At the Boltzmann equation in r²SCAN, with In's mass set to 69.7 level, In2MoO6 in P42/mnm (temperature: 300, mass of: In, mass: 69.7) shows a r2SCAN Boltzmann-transport lattice thermal conductivity κ_lat at 300 K, averaged over x, y and z, with the mass of one element artificially changed of 8.39 W m-1 K-1, a maximum directional κL at 300 K from the r2SCAN phonon Boltzmann transport equation with one element's mass modified of 8.63 W m-1 K-1, a minimum over directions of the lattice thermal conductivity κl at 300 K from r2SCAN Boltzmann transport with mass substitution on one element of 7.91 W m-1 K-1, a lattice thermal conductivity anisotropy κ_max/κ_min at 300 K with one element's mass changed (BTE, r2SCAN) of 1.09, a κ_lat (avg., isotopically pure, 300 K, r2SCAN-BTE, mass of one element modified) of 8.49 W m-1 K-1 and a mean relative phonon linewidth at 300 K (BTE, r2SCAN, one element's mass changed) of 3.24 %.